DFT results

Compound	Symmetry	Case	Theory	Result
Ca$_{2}$BiAlO$_{6}$	P2$_{1}$/c	temp. 300 K	r2SCAN meta-GGA	lattice thermal conductivity (a) 4.4 W/(m K); lattice thermal conductivity (b) 4.5 W/(m K); lattice thermal conductivity (c) 4.5 W/(m K)
GeRuS	Pmn2$_{1}$	temp. 600 K	r2SCAN meta-GGA	lattice thermal conductivity (a) 6.5 W/(m K); lattice thermal conductivity (b) 7.8 W/(m K); lattice thermal conductivity (c) 8.8 W/(m K)
Ca$_{2}$MoN$_{3}$	P$\bar{1}$	temp. 600 K	r2SCAN meta-GGA	lattice thermal conductivity (a) 1.7 W/(m K); lattice thermal conductivity (b) 2.2 W/(m K); lattice thermal conductivity (c) 2.0 W/(m K)
CdGe$_{2}$O$_{5}$	P$\bar{1}$	temp. 300 K	r2SCAN meta-GGA	lattice thermal conductivity (a) 3.8 W/(m K); lattice thermal conductivity (b) 3.5 W/(m K); lattice thermal conductivity (c) 3.9 W/(m K)
Rb$_{2}$TiTeO$_{6}$	R3	temp. 300 K	r2SCAN meta-GGA	lattice thermal conductivity 3.1 W/(m K); isotopically pure lattice thermal conductivity 3.1 W/(m K); lattice thermal conductivity in 100 nm grains 2.3 W/(m K); lattice thermal diffusivity 1.5 mm²/s; isochoric heat capacity 2.02 MJ/(m³ K); heat capacity weighted anharmonic linewidth percent of frequency 2.3
ordered W$_{0.5}$Mo$_{0.5}$Te$_{0.5}$Se$_{1.5}$	P$\bar{6}$m2	temp. 300 K	r²SCAN+rVV10	lattice thermal conductivity 28 W/(m K); isotopically pure lattice thermal conductivity 30 W/(m K); lattice thermal conductivity in 100 nm grains 13 W/(m K); lattice thermal diffusivity 16 mm²/s; isochoric heat capacity 1.76 MJ/(m³ K); heat capacity weighted anharmonic linewidth percent of frequency 0.30
ordered Ba$_{0.25}$Sr$_{0.75}$S	Cmmm	temp. 300 K	r²SCAN+rVV10	lattice thermal conductivity (a) 6.8 W/(m K); lattice thermal conductivity (b) 6.1 W/(m K); lattice thermal conductivity (c) 7.7 W/(m K)
CuAsO4	C2/m	at 300 K	r²SCAN+rVV10	lattice thermal conductivity 45 W/(m K); isotopically pure lattice thermal conductivity 46 W/(m K); lattice thermal conductivity in 100 nm grains 26 W/(m K); lattice thermal diffusivity 17 mm²/s; isochoric heat capacity 2.73 MJ/(m³ K); heat capacity weighted anharmonic linewidth percent of frequency 0.86
hexagonal InGaO3	P63/mmc	at 300 K	r2SCAN meta-GGA	lattice thermal conductivity (a) 24 W/(m K); lattice thermal conductivity (b) 24 W/(m K); lattice thermal conductivity (c) 22 W/(m K)
Y$_{3}$VO$_{6}$	Cmc2$_{1}$	temp. 600 K	r²SCAN+U	lattice thermal conductivity (a) 2.5 W/(m K); lattice thermal conductivity (b) 2.3 W/(m K); lattice thermal conductivity (c) 3.0 W/(m K)
AuGaS$_{2}$	Cc	temp. 300 K	r2SCAN meta-GGA	lattice thermal conductivity (a) 3.9 W/(m K); lattice thermal conductivity (b) 1.8 W/(m K); lattice thermal conductivity (c) 2.2 W/(m K)
CuAlF$_{6}$	R$\bar{3}$	temp. 300 K	r2SCAN meta-GGA	lattice thermal conductivity (a) 14 W/(m K); lattice thermal conductivity (b) 14 W/(m K); lattice thermal conductivity (c) 20 W/(m K)
ZnInON	Pmc2$_{1}$	temp. 600 K	r2SCAN meta-GGA	lattice thermal conductivity 7.4 W/(m K); isotopically pure lattice thermal conductivity 7.4 W/(m K); lattice thermal conductivity in 100 nm grains 4.5 W/(m K); lattice thermal diffusivity 2.6 mm²/s; isochoric heat capacity 2.81 MJ/(m³ K); heat capacity weighted anharmonic linewidth percent of frequency 4.1
YP$_{5}$O$_{14}$	C2/c	temp. 300 K	r2SCAN meta-GGA	lattice thermal conductivity (a) 1.6 W/(m K); lattice thermal conductivity (b) 1.6 W/(m K); lattice thermal conductivity (c) 1.7 W/(m K)
KNdS$_{2}$	R$\bar{3}$m	temp. 300 K	r²SCAN+rVV10	lattice thermal conductivity 4.5 W/(m K); isotopically pure lattice thermal conductivity 4.6 W/(m K); lattice thermal conductivity in 100 nm grains 3.2 W/(m K); lattice thermal diffusivity 3.1 mm²/s; isochoric heat capacity 1.42 MJ/(m³ K); heat capacity weighted anharmonic linewidth percent of frequency 1.5
CaGaF$_{5}$	C2/c	temp. 300 K	r2SCAN meta-GGA	lattice thermal conductivity 2.6 W/(m K); isotopically pure lattice thermal conductivity 2.6 W/(m K); lattice thermal conductivity in 100 nm grains 2.4 W/(m K); lattice thermal diffusivity 1.0 mm²/s; isochoric heat capacity 2.49 MJ/(m³ K); heat capacity weighted anharmonic linewidth percent of frequency 6.1
HfS$_{2}$	R$\bar{3}$m	temp. 300 K	r²SCAN+rVV10	lattice thermal conductivity 10 W/(m K); isotopically pure lattice thermal conductivity 10 W/(m K); lattice thermal conductivity in 100 nm grains 5.9 W/(m K); lattice thermal diffusivity 6.3 mm²/s; isochoric heat capacity 1.65 MJ/(m³ K); heat capacity weighted anharmonic linewidth percent of frequency 2.9
Ba2P2TeO9	P-1	at 300 K	r2SCAN meta-GGA	lattice thermal conductivity 1.4 W/(m K); isotopically pure lattice thermal conductivity 1.4 W/(m K); lattice thermal conductivity in 100 nm grains 1.1 W/(m K); lattice thermal diffusivity 0.73 mm²/s; isochoric heat capacity 1.91 MJ/(m³ K); heat capacity weighted anharmonic linewidth percent of frequency 3.3
Pr$_{3}$Si$_{2}$S$_{8}$I	C2/c	temp. 600 K	r2SCAN meta-GGA	lattice thermal conductivity (a) 0.60 W/(m K); lattice thermal conductivity (b) 0.65 W/(m K); lattice thermal conductivity (c) 0.71 W/(m K)
YInSeS	R3m	at 300 K	r²SCAN+rVV10	lattice thermal conductivity 0.88 W/(m K); isotopically pure lattice thermal conductivity 0.88 W/(m K); lattice thermal conductivity in 100 nm grains 0.72 W/(m K); lattice thermal diffusivity 0.60 mm²/s; isochoric heat capacity 1.46 MJ/(m³ K); heat capacity weighted anharmonic linewidth percent of frequency 6.9
TbBS$_{3}$	Pna2$_{1}$	temp. 600 K	r2SCAN meta-GGA	lattice thermal conductivity (a) 1.2 W/(m K); lattice thermal conductivity (b) 0.97 W/(m K); lattice thermal conductivity (c) 1.2 W/(m K)
SrZnO$_{2}$	Pnma	temp. 600 K	r2SCAN meta-GGA	lattice thermal conductivity 2.7 W/(m K); isotopically pure lattice thermal conductivity 2.7 W/(m K); lattice thermal conductivity in 100 nm grains 2.3 W/(m K); lattice thermal diffusivity 0.93 mm²/s; isochoric heat capacity 2.88 MJ/(m³ K); heat capacity weighted anharmonic linewidth percent of frequency 6.3
La2Zr2O5S2	I4/mmm	at 300 K	r2SCAN meta-GGA	lattice thermal conductivity (a) 9.3 W/(m K); lattice thermal conductivity (b) 9.3 W/(m K); lattice thermal conductivity (c) 4.2 W/(m K)
Hg$_{3}$AsS$_{4}$Cl	P6$_{3}$mc	temp. 300 K	r²SCAN+rVV10	lattice thermal conductivity (a) 0.68 W/(m K); lattice thermal conductivity (b) 0.68 W/(m K); lattice thermal conductivity (c) 0.42 W/(m K)
NaPr$_{2}$OsO$_{6}$	P2$_{1}$/c	temp. 300 K	r2SCAN meta-GGA	lattice thermal conductivity 3.7 W/(m K); isotopically pure lattice thermal conductivity 3.7 W/(m K); lattice thermal conductivity in 100 nm grains 2.5 W/(m K); lattice thermal diffusivity 1.5 mm²/s; isochoric heat capacity 2.51 MJ/(m³ K); heat capacity weighted anharmonic linewidth percent of frequency 2.6
Na4PbGe2S6	C2	at 300 K	r2SCAN meta-GGA	lattice thermal conductivity 0.92 W/(m K); isotopically pure lattice thermal conductivity 0.93 W/(m K); lattice thermal conductivity in 100 nm grains 0.78 W/(m K); lattice thermal diffusivity 0.55 mm²/s; isochoric heat capacity 1.68 MJ/(m³ K); heat capacity weighted anharmonic linewidth percent of frequency 4.5
SrPd(PO$_{4}$)$_{2}$	C2/c	temp. 300 K	r2SCAN meta-GGA	lattice thermal conductivity 3.2 W/(m K); isotopically pure lattice thermal conductivity 3.2 W/(m K); lattice thermal conductivity in 100 nm grains 2.4 W/(m K); lattice thermal diffusivity 1.5 mm²/s; isochoric heat capacity 2.16 MJ/(m³ K); heat capacity weighted anharmonic linewidth percent of frequency 2.3
Ti$_{3}$Ni$_{4}$Sb$_{4}$	I$\bar{4}$2m	temp. 600 K	r2SCAN meta-GGA	lattice thermal conductivity (a) 5.5 W/(m K); lattice thermal conductivity (b) 5.5 W/(m K); lattice thermal conductivity (c) 5.3 W/(m K)
orthorhombic CaHfO3	Pnma	at 600 K	r2SCAN meta-GGA	lattice thermal conductivity 2.7 W/(m K); isotopically pure lattice thermal conductivity 2.7 W/(m K); lattice thermal conductivity in 100 nm grains 2.3 W/(m K); lattice thermal diffusivity 0.87 mm²/s; isochoric heat capacity 3.06 MJ/(m³ K); heat capacity weighted anharmonic linewidth percent of frequency 5.6
Na$_{2}$Zn$_{2}$Si$_{2}$O$_{7}$	Ama2	temp. 600 K	r2SCAN meta-GGA	lattice thermal conductivity (a) 1.6 W/(m K); lattice thermal conductivity (b) 1.3 W/(m K); lattice thermal conductivity (c) 1.6 W/(m K)
NdHo$_{3}$S$_{6}$	P2$_{1}$/m	temp. 600 K	r2SCAN meta-GGA	lattice thermal conductivity 1.8 W/(m K); isotopically pure lattice thermal conductivity 1.8 W/(m K); lattice thermal conductivity in 100 nm grains 1.4 W/(m K); lattice thermal diffusivity 1.0 mm²/s; isochoric heat capacity 1.74 MJ/(m³ K); heat capacity weighted anharmonic linewidth percent of frequency 3.8
Ag$_{2}$AlBSe$_{4}$	I$\bar{4}$	temp. 300 K	r2SCAN meta-GGA	lattice thermal conductivity (a) 0.81 W/(m K); lattice thermal conductivity (b) 0.81 W/(m K); lattice thermal conductivity (c) 0.61 W/(m K)